Compound, Symmetry, Method, Result
RuFeNb6, I4/mmm, r2SCAN, mean atoms-in-molecules (AIM) basin volume for Nb 16.4 Å^3; mean atoms-in-molecules (AIM) basin volume for Fe 15.0 Å^3; mean atoms-in-molecules (AIM) basin volume for Ru 20.2 Å^3
Ni2BaSbAs, I4mm, r2SCAN, "hyperbolic bandwidth 0.00 eV; mean ε2 over 800–2500 nm (interband only, no Drude term) 18"